r²SCAN gives SrCu2GeS4 (P3221) an isochoric heat capacity (50 K) of 58.4 J/(mol K), an isochoric heat capacity (100 K) of 115.2 J/(mol K), an isochoric heat capacity (200 K) of 165.6 J/(mol K), an isochoric heat capacity (298 K) of 182.4 J/(mol K), an isochoric heat capacity (600 K) of 195.2 J/(mol K) and an isochoric heat capacity (1000 K) of 197.6 J/(mol K).

r²SCAN predicts that Zr3Pd4Bi2Sb2 (I-42m) has an isochoric heat capacity (50 K) of 99 J/(mol K), an isochoric heat capacity (100 K) of 197 J/(mol K), an isochoric heat capacity (200 K) of 251 J/(mol K), an isochoric heat capacity (298 K) of 263 J/(mol K), an isochoric heat capacity (600 K) of 272 J/(mol K) and an isochoric heat capacity (1000 K) of 274 J/(mol K).

r²SCAN gives BaCu(CO3)F2 (Pbcm) an isochoric heat capacity (50 K) of 36.0 J/(mol K), an isochoric heat capacity (100 K) of 80.0 J/(mol K), an isochoric heat capacity (200 K) of 124.0 J/(mol K), an isochoric heat capacity (298 K) of 145.6 J/(mol K), an isochoric heat capacity (600 K) of 176.0 J/(mol K) and an isochoric heat capacity (1000 K) of 188.8 J/(mol K).

r2SCAN+rVV10 gives GaAlS3 (Cmc21) an isochoric heat capacity (50 K) of 19.0 J/(mol K), an isochoric heat capacity (100 K) of 52.5 J/(mol K), an isochoric heat capacity (200 K) of 93.0 J/(mol K), an isochoric heat capacity (298 K) of 108.5 J/(mol K), an isochoric heat capacity (600 K) of 120.5 J/(mol K) and an isochoric heat capacity (1000 K) of 123.0 J/(mol K).

r2SCAN+U gives MgFe2O5 (Cmcm) an isochoric heat capacity (50 K) of 12.8 J/(mol K), an isochoric heat capacity (100 K) of 50.4 J/(mol K), an isochoric heat capacity (200 K) of 116.0 J/(mol K), an isochoric heat capacity (298 K) of 150.4 J/(mol K), an isochoric heat capacity (600 K) of 184.8 J/(mol K) and an isochoric heat capacity (1000 K) of 193.6 J/(mol K).

r²SCAN predicts that Ba2SrRuO6 (I4/m) has an isochoric heat capacity (50 K) of 60 J/(mol K), an isochoric heat capacity (100 K) of 116 J/(mol K), an isochoric heat capacity (200 K) of 180 J/(mol K), an isochoric heat capacity (298 K) of 210 J/(mol K), an isochoric heat capacity (600 K) of 238 J/(mol K) and an isochoric heat capacity (1000 K) of 245 J/(mol K).

r2SCAN+U gives cubic CdMn7O12 an isochoric heat capacity (50 K) of 62 J/(mol K), an isochoric heat capacity (100 K) of 156 J/(mol K), an isochoric heat capacity (200 K) of 314 J/(mol K), an isochoric heat capacity (298 K) of 394 J/(mol K), an isochoric heat capacity (600 K) of 468 J/(mol K) and an isochoric heat capacity (1000 K) of 488 J/(mol K).

r2SCAN+U gives ScIn2CrO6 (R3) an isochoric heat capacity (50 K) of 22 J/(mol K), an isochoric heat capacity (100 K) of 68 J/(mol K), an isochoric heat capacity (200 K) of 149 J/(mol K), an isochoric heat capacity (298 K) of 192 J/(mol K), an isochoric heat capacity (600 K) of 232 J/(mol K) and an isochoric heat capacity (1000 K) of 243 J/(mol K).

r²SCAN gives K2SrZn2O4 (C2/m) an isochoric heat capacity (50 K) of 49.5 J/(mol K), an isochoric heat capacity (100 K) of 111.6 J/(mol K), an isochoric heat capacity (200 K) of 171.9 J/(mol K), an isochoric heat capacity (298 K) of 195.3 J/(mol K), an isochoric heat capacity (600 K) of 216.0 J/(mol K) and an isochoric heat capacity (1000 K) of 221.4 J/(mol K).

r2SCAN+rVV10 predicts that Sr3GaP3 (Cmce) has an isochoric heat capacity (50 K) of 52.5 J/(mol K), an isochoric heat capacity (100 K) of 110.6 J/(mol K), an isochoric heat capacity (200 K) of 151.9 J/(mol K), an isochoric heat capacity (298 K) of 163.8 J/(mol K), an isochoric heat capacity (600 K) of 171.5 J/(mol K) and an isochoric heat capacity (1000 K) of 173.6 J/(mol K).

r2SCAN+U gives Ba2CrWO6 (I4/mmm) an isochoric heat capacity (50 K) of 47 J/(mol K), an isochoric heat capacity (100 K) of 104 J/(mol K), an isochoric heat capacity (200 K) of 170 J/(mol K), an isochoric heat capacity (298 K) of 203 J/(mol K), an isochoric heat capacity (600 K) of 235 J/(mol K) and an isochoric heat capacity (1000 K) of 244 J/(mol K).

r2SCAN+rVV10 gives SrAl2Sb2 (R-3m) an isochoric heat capacity (50 K) of 44.5 J/(mol K), an isochoric heat capacity (100 K) of 80.5 J/(mol K), an isochoric heat capacity (200 K) of 108.0 J/(mol K), an isochoric heat capacity (298 K) of 116.5 J/(mol K), an isochoric heat capacity (600 K) of 122.5 J/(mol K) and an isochoric heat capacity (1000 K) of 124.0 J/(mol K).